Computed values

| compound | symmetry | theory | MLIP-relaxed volume (no DFT relaxation) [Å3/atom] | MLIP formation energy (MLIP-relaxed structure, no DFT relaxation) [eV/atom] | MLIP energy above competing phases (MLIP-relaxed structure, no DFT relaxation) [meV atom⁻¹] |
|---|---|---|---|---|---|
| CdHf2O5 | C2/c, No. 15 | a learned potential, on a structure that the potential relaxed and DFT didn't | 12.46 | -3.156 | 101 |